Computed values

Task: estimate the r²SCAN result for In2AgMg2 (space group Amm2).
Answer: imaginary dielectric function ε2 (interband only) at 3 eV 5.8 and imaginary dielectric function ε2 (interband only) at 5 eV 1.4

Task: estimate the r²SCAN result for MnCrAs2 (space group P-3m1).
Answer: imaginary dielectric function ε2 (interband only) at 3 eV 11 and imaginary dielectric function ε2 (interband only) at 5 eV 8.5

Q: What does r²SCAN give for CoNbZr (space group Fddd)?
A: The imaginary dielectric function ε2 (interband only) at 0.5 eV is 123, the imaginary dielectric function ε2 (interband only) at 0.75 eV is 81, the imaginary dielectric function ε2 (interband only) at 1 eV is 69, the imaginary dielectric function ε2 (interband only) at 1.25 eV is 47, the imaginary dielectric function ε2 (interband only) at 1.5 eV is 36 and the imaginary dielectric function ε2 (interband only) at 2 eV is 25.

Task: estimate the r²SCAN result for NbWMo2B4 (space group Amm2).
Answer: imaginary dielectric function ε2 (interband only) at 3 eV 14 and imaginary dielectric function ε2 (interband only) at 5 eV 17

Task: estimate the r²SCAN result for InLa2Ge2 (space group P4/mbm).
Answer: imaginary dielectric function ε2 (interband only) at 0.5 eV 18, imaginary dielectric function ε2 (interband only) at 0.75 eV 21, imaginary dielectric function ε2 (interband only) at 1 eV 27, imaginary dielectric function ε2 (interband only) at 1.25 eV 36, imaginary dielectric function ε2 (interband only) at 1.5 eV 30 and imaginary dielectric function ε2 (interband only) at 2 eV 23

Task: estimate the r²SCAN result for MoTaTi (space group P3m1).
Answer: imaginary dielectric function ε2 (interband only) at 0.5 eV 102, imaginary dielectric function ε2 (interband only) at 0.75 eV 77, imaginary dielectric function ε2 (interband only) at 1 eV 48, imaginary dielectric function ε2 (interband only) at 1.25 eV 37, imaginary dielectric function ε2 (interband only) at 1.5 eV 30 and imaginary dielectric function ε2 (interband only) at 2 eV 21

Task: estimate the r²SCAN result for AuPd3Y2Si4 (space group P-4m2).
Answer: imaginary dielectric function ε2 (interband only) at 0.5 eV 31, imaginary dielectric function ε2 (interband only) at 0.75 eV 28, imaginary dielectric function ε2 (interband only) at 1 eV 24, imaginary dielectric function ε2 (interband only) at 1.25 eV 22, imaginary dielectric function ε2 (interband only) at 1.5 eV 17 and imaginary dielectric function ε2 (interband only) at 2 eV 13

Task: estimate the r²SCAN result for Zr4ScN4 (space group I4/m).
Answer: imaginary dielectric function ε2 (interband only) at 0.5 eV 63, imaginary dielectric function ε2 (interband only) at 0.75 eV 45, imaginary dielectric function ε2 (interband only) at 1 eV 38, imaginary dielectric function ε2 (interband only) at 1.25 eV 27, imaginary dielectric function ε2 (interband only) at 1.5 eV 25 and imaginary dielectric function ε2 (interband only) at 2 eV 20

Task: estimate the r²SCAN result for Hf2In2C (space group R-3m).
Answer: imaginary dielectric function ε2 (interband only) at 3 eV 14 and imaginary dielectric function ε2 (interband only) at 5 eV 8.4

Q: What does r²SCAN give for NiBa2 (space group P4_2/mnm)?
A: The imaginary dielectric function ε2 (interband only) at 0.5 eV is 23, the imaginary dielectric function ε2 (interband only) at 0.75 eV is 30, the imaginary dielectric function ε2 (interband only) at 1 eV is 26, the imaginary dielectric function ε2 (interband only) at 1.25 eV is 24, the imaginary dielectric function ε2 (interband only) at 1.5 eV is 25 and the imaginary dielectric function ε2 (interband only) at 2 eV is 13.

Task: estimate the r²SCAN result for Ni13Lu4C4 (space group Cmmm).
Answer: imaginary dielectric function ε2 (interband only) at 3 eV 11 and imaginary dielectric function ε2 (interband only) at 5 eV 7.2

Q: What does r²SCAN give for Sr2Pd4GaSi3 (space group P-4m2)?
A: The imaginary dielectric function ε2 (interband only) at 3 eV is 3.8 and the imaginary dielectric function ε2 (interband only) at 5 eV is 5.5.

Task: estimate the r²SCAN result for EuNi2Ge2 (space group I4/mmm).
Answer: imaginary dielectric function ε2 (interband only) at 0.5 eV 77, imaginary dielectric function ε2 (interband only) at 0.75 eV 46, imaginary dielectric function ε2 (interband only) at 1 eV 20, imaginary dielectric function ε2 (interband only) at 1.25 eV 14, imaginary dielectric function ε2 (interband only) at 1.5 eV 11 and imaginary dielectric function ε2 (interband only) at 2 eV 8.7

Task: estimate the r²SCAN result for Pd6LaSi4 (space group P-6m2).
Answer: imaginary dielectric function ε2 (interband only) at 3 eV 12 and imaginary dielectric function ε2 (interband only) at 5 eV 8.0

Task: estimate the r²SCAN result for Hf4CuInC2 (space group P-6m2).
Answer: imaginary dielectric function ε2 (interband only) at 0.5 eV 36, imaginary dielectric function ε2 (interband only) at 0.75 eV 31, imaginary dielectric function ε2 (interband only) at 1 eV 45, imaginary dielectric function ε2 (interband only) at 1.25 eV 32, imaginary dielectric function ε2 (interband only) at 1.5 eV 17 and imaginary dielectric function ε2 (interband only) at 2 eV 12

Q: What does r²SCAN give for Ga2PtCo (space group P4/mmm)?
A: The imaginary dielectric function ε2 (interband only) at 0.5 eV is 18, the imaginary dielectric function ε2 (interband only) at 0.75 eV is 17, the imaginary dielectric function ε2 (interband only) at 1 eV is 19, the imaginary dielectric function ε2 (interband only) at 1.25 eV is 16, the imaginary dielectric function ε2 (interband only) at 1.5 eV is 12 and the imaginary dielectric function ε2 (interband only) at 2 eV is 12.

Q: What does r²SCAN give for Sr3Ni4Ge4 (space group I-43m)?
A: The imaginary dielectric function ε2 (interband only) at 0.5 eV is 40, the imaginary dielectric function ε2 (interband only) at 0.75 eV is 44, the imaginary dielectric function ε2 (interband only) at 1 eV is 28, the imaginary dielectric function ε2 (interband only) at 1.25 eV is 34, the imaginary dielectric function ε2 (interband only) at 1.5 eV is 24 and the imaginary dielectric function ε2 (interband only) at 2 eV is 16.

Task: estimate the r²SCAN result for Ga16Co3Er4 (space group P4/mmm).
Answer: imaginary dielectric function ε2 (interband only) at 0.5 eV 34, imaginary dielectric function ε2 (interband only) at 0.75 eV 31, imaginary dielectric function ε2 (interband only) at 1 eV 40, imaginary dielectric function ε2 (interband only) at 1.25 eV 38, imaginary dielectric function ε2 (interband only) at 1.5 eV 37 and imaginary dielectric function ε2 (interband only) at 2 eV 30

Q: What does r²SCAN give for Ca3Pt2Sn4 (space group C2/m)?
A: The imaginary dielectric function ε2 (interband only) at 3 eV is 14 and the imaginary dielectric function ε2 (interband only) at 5 eV is 6.6.

Q: What does r²SCAN give for IrSr2 (space group Fm-3m)?
A: The imaginary dielectric function ε2 (interband only) at 3 eV is 13 and the imaginary dielectric function ε2 (interband only) at 5 eV is 6.5.

Task: estimate the r²SCAN result for NiCa4 (space group Pm-3m).
Answer: imaginary dielectric function ε2 (interband only) at 3 eV 3.5 and imaginary dielectric function ε2 (interband only) at 5 eV 1.5

Q: What does r²SCAN give for Ta2NiIr (space group P4/mmm)?
A: The imaginary dielectric function ε2 (interband only) at 0.5 eV is 57, the imaginary dielectric function ε2 (interband only) at 0.75 eV is 38, the imaginary dielectric function ε2 (interband only) at 1 eV is 30, the imaginary dielectric function ε2 (interband only) at 1.25 eV is 29, the imaginary dielectric function ε2 (interband only) at 1.5 eV is 28 and the imaginary dielectric function ε2 (interband only) at 2 eV is 31.

Q: What does r²SCAN give for MgCu2-type Pt2Nd?
A: The imaginary dielectric function ε2 (interband only) at 3 eV is 15 and the imaginary dielectric function ε2 (interband only) at 5 eV is 8.1.

Task: estimate the r²SCAN result for Ga3Ru4Cr (space group I4/mmm).
Answer: imaginary dielectric function ε2 (interband only) at 0.5 eV 52, imaginary dielectric function ε2 (interband only) at 0.75 eV 33, imaginary dielectric function ε2 (interband only) at 1 eV 23, imaginary dielectric function ε2 (interband only) at 1.25 eV 20, imaginary dielectric function ε2 (interband only) at 1.5 eV 22 and imaginary dielectric function ε2 (interband only) at 2 eV 20